B₂CaO₆Th (space group R-3, #148); r2SCAN; volume per atom 12.8 A^3/atom